hafnium iron silicide (Hf₆FeSi₂) (space group P-62m) by r²SCAN -> atomic volume 18.6 Å3/atom
Mg5YAg6 (space group P2/m), In substituting for Mg (site 1 of 3), 20% In by HSE -> density of states N(E) averaged over approximately EF ± 0.4 eV 0.228 states/eV per atom
CsN₂H₆Te (space group C2/c) by HSE -> theoretical electronic band gap 0.00 eV
tetragonal AgAlSe₂(101) on top of hexagonal MoTe₂(0001) by r2SCAN+rVV10 with HSE06 band edges -> barrier height for holes going from the film to the substrate -0.782 eV, barrier height for electrons going from the substrate to the film 0.322 eV
Y₄N₂S₃ (space group C2/m), at 300 K by r²SCAN -> a-axis lattice thermal conductivity 7.0 W/m-K, κ_lat (b axis) 14 W/m-K, LTC along the c-axis 7.4 W/m-K
Mn3C2 (space group R-3c) by r²SCAN -> mean Bader basin volume V_Bader of Mn 9.5 Å³, mean Bader basin volume V_Bader of C 9.7 Å³
SnSi2P3 (space group P1) by r2SCAN+D3(BJ) -> density 3.317 g/cm3, average nearest-neighbor distance 2.300 Å, a-axis length 6.300 Å, lattice parameter b 6.301 Å, unit cell dimension c 8.078 Å, mean Si–neighbor distance (4 nearest neighbors) 2.319 Å
Sc₂AgLiSe₃Te (space group P1) by PET-MAD-S 1.6 (machine-learned potential) -> lowest zone-center optical phonon frequency (negative if imaginary) 32.33 cm⁻¹
intermetallic La₃Ag₃Al₂ (space group Pmm2) by r²SCAN -> E_f -0.36 eV atom⁻¹
potassium scandium chloride (K₂ScCl₅) (space group P4/mmm) by DFT-LDA (remark: doubtful: it includes the strain energy of another functional's geometry) -> E_f -2.21 eV atom⁻¹
actinium iridium bromide (Ac₂IrBr) (space group R-3m) by r²SCAN -> bulk modulus K 44 GPa
In4Se3S (space group P63mc) by G0W0 with spin-orbit coupling -> theoretical electronic band gap 1.51 eV
La2O3 (space group R-3c), (10-10) surface by r²SCAN -> surface energy 0.98 J/m^2
F-43m ZnTe(100) on I-42m Cu2CdGeTe4(001) by r2SCAN+rVV10 -> work of separation (WoS) 0.91 J/m^2, smallest cross-interface atomic separation 2.56 Å, interface dipole 0.56 eV
nickel platinum boride (NiPt₃B₂) (space group C2/m) by r²SCAN -> absorption cross section per unit volume of a small sphere in water from 400 to 700 nm 17 μm²/μm³, absorption cross section per unit volume of a small sphere in water from 700 to 1350 nm 5.7 μm²/μm³
α-Al2O3 (space group R-3c), C on Al's site next to Y on Al's site by HSE (remark: C_Al–Y_Al(-3) can rearrange into a lower defect; C_Al–Y_Al(-3) is lower with its parts further apart; C_Al–Y_Al(-3) has rearranged away from the named sites) -> total magnetisation (charge state -3) 0 μB
NiH₄I₂O₁₀·6H₂O (space group P2₁/c) by r2SCAN+rVV10 -> net magnetic moment μ 0.06 μ_B/atom
P21/m HfSe3(001) on P42/mnm MgF2(110) by r2SCAN+rVV10 -> work of separation (WoS) 0.232 J/m^2, smallest cross-interface atomic separation 2.90 Å, interface dipole -0.00715 eV
α-Ga₂O₃ (space group R-3c) by r²SCAN -> lattice thermal conductivity κa at 300 K from r2SCAN BTE calculations 14.13 W/m-K, lattice contribution to the thermal conductivity along b at 300 K (Boltzmann transport, r2SCAN meta-GGA) 14.13 W/m-K, phonon thermal conductivity along the c axis at 300 K from r2SCAN Boltzmann transport calculations 16.86 W/m-K, phonon mean free path at 50% cumulative lattice thermal conductivity at 300 K (BTE, r2SCAN) 56.7 nm, isotropic average of the lattice thermal conductivity tensor at 300 K without isotopic disorder (phonon Boltzmann equation, r2SCAN meta-GGA) 15.16 W/m-K, four-phonon scattering fraction for heat-carrying modes at 300 K from the Boltzmann transport equation with r2SCAN 5.0 % [experiment: Ga2O3 (β, C2/m): thermal conductivity = 21 W/(m K)]
Ga₂Na₂GeO₆ (space group C2/m), missing Ge atom, in the growth that favours it most by r2SCAN with HSE06 band edges (remark: further charges may be stable) -> formation energy for EF in the middle of the band gap 6.04 eV
CaSn2O3 (space group Pnma) by derived from AMSET without the carriers' screening of phonons (r2SCAN's bands fitted to HSE06's, with spin-orbit coupling), and from the phonons' Boltzmann equation (r2SCAN) -> figure of merit zT at 600 K and optimal hole doping, with κl scaled from its 300 K value 0.094
HfO2 (space group Pca21), Mg on Hf's site next to Sr on Hf's site by HSE -> metastable (-4/-3) CTL above the VBM 1.92 eV, metastable (-4/-3) CTL below the CBM 4.17 eV
lanthanum palladium aluminum silicide (La₃PdAl₃Si₂) (space group P-62m) by r²SCAN -> E_f -0.73 eV atom⁻¹
barium copper tungsten oxide (Ba₂CuWO₆) (space group I4/mmm) by r2SCAN shifted to the HSE06 gap -> refractive index extrapolated to infinite wavelength 2.14, electronic contribution to the dielectric constant 4.57, refractive index at a wavelength of 589 nm 2.20, static electronic birefringence 0.171, Δn at 589 nm 0.215, Abbe's number 23